DFT results

We ran DFT-r2SCAN on CsInBr2 [R-3m, #166] and found that its calculated density is 3.991 g/cc, its average nearest-neighbor distance ⟨d_NN⟩ is 3.432 angstrom, its a-axis length is 4.955 angstrom, its unit-cell parameter c is 23.93 angstrom and its average nearest-neighbor distance at the 6-coordinate In site is 3.373 angstrom.
When LaNiRhSn2 [P4/nmm, #129] is calculated with DFT-r2SCAN, the calculated density is 8.41 g/cc.
When Pr2Rh2Cu [Cmce, #64] is calculated with DFT-PBEsol, the calculated density is 9.03 g/cc, the E_compound − E_competing phases is -17 meV/atom and the density of states at the Fermi level is 0.61 per eV per atom.
We ran a learned potential on glassy Ga7Sb9Te25.2Se58.8 (at.%) and found that its mass density (ρ) is 4.971 g/cc and its atomic density is 31.701 atoms/nm³.
When Mo4GaSnC2 [P-6m2, #187] is calculated with DFT-r2SCAN, the calculated density is 8.84 g/cc.
When Ca3Ni2O6 [R-3c] is calculated with DFT-r2SCAN, the calculated density is 4.477 g/cc, the average nearest-neighbor distance ⟨d_NN⟩ is 2.039 angstrom, the a-axis length is 9.027 angstrom, the unit-cell parameter c is 10.52 angstrom and the average nearest-neighbor distance at the 6-coordinate Ni site is 1.996 angstrom.
We ran DFT-r2SCAN on Ti3WN6 [P4/nmm, #129] and found that its calculated density is 5.85 g/cc, its cohesive energy E_c is 6.31 eV atom⁻¹ and its density of states at the Fermi level is 0.25 per eV per atom.
We ran DFT-r2SCAN on orthorhombic TmGaO3 and found that its calculated density is 8.93 g/cc and its E_compound − E_competing phases is 30 meV/atom.
We ran DFT-r2SCAN on FeCo2AlC [P4/mmm, #123] and found that its calculated density is 6.82 g/cc.
We ran DFT-r2SCAN on MoAl4C3 [P-3m1, #164] and found that its calculated density is 4.05 g/cc, its E_compound − E_competing phases is 96 meV/atom, its cohesive energy E_c is 5.49 eV atom⁻¹ and its density of states at the Fermi level is 0.17 per eV per atom.
We ran DFT-r2SCAN on HfGeO4 [I41/amd, #141] and found that its calculated density is 7.52 g/cc, its E_compound − E_competing phases is 20 meV/atom and its cohesive energy E_c is 6.41 eV atom⁻¹.
When MnCo5Ge3 [P63/mcm, #193] is calculated with DFT-r2SCAN, the calculated density is 8.84 g/cc, the E_compound − E_competing phases is 149 meV/atom, the cohesive energy E_c is 4.30 eV atom⁻¹ and the density of states at the Fermi level is 0.39 per eV per atom.
When Ti2GeC MAX phase [P63/mmc, #194] is calculated with DFT-r2SCAN, the calculated density is 5.63 g/cc, the E_compound − E_competing phases is -3 meV/atom, the cohesive energy E_c is 6.10 eV atom⁻¹ and the density of states at the Fermi level is 0.39 per eV per atom. Experiment gives it a density of 5.68 g/cm³ (theoretical density from lattice parameters).
We ran DFT-r2SCAN on MoRu2Co [Pmm2] and found that its calculated density is 11.29 g/cc, its average nearest-neighbor distance ⟨d_NN⟩ is 2.609 angstrom, its a-axis length is 3.753 angstrom, its cell length b is 3.758 angstrom, its unit-cell parameter c is 7.449 angstrom and its average nearest-neighbor distance at the 12-coordinate Mo site is 2.649 angstrom.
We ran DFT-PBEsol on V12Ge3Sb [Pmmm, #47] and found that its calculated density is 7.37 g/cc, its E_compound − E_competing phases is 8 meV/atom and its density of states at the Fermi level is 1.39 per eV per atom.
When glassy (HfO2)0.528(Al2O3)0.138(La2O3)0.119(ZrO2)0.214 is calculated with r2SCAN+rVV10 (remark: a learned potential made the glass), the mass density (ρ) is 7.07 g/cc.